Calculated properties

## LiGaI3 [P-31m], ion: Li, by: vacancy, directions: 1
r²SCAN+rVV10 (on a learned potential's structures, which DFT didn't relax again where its forces were small, with any size correction from that potential's own relaxations) results
migration barrier for Li by vacancies: 0.27 eV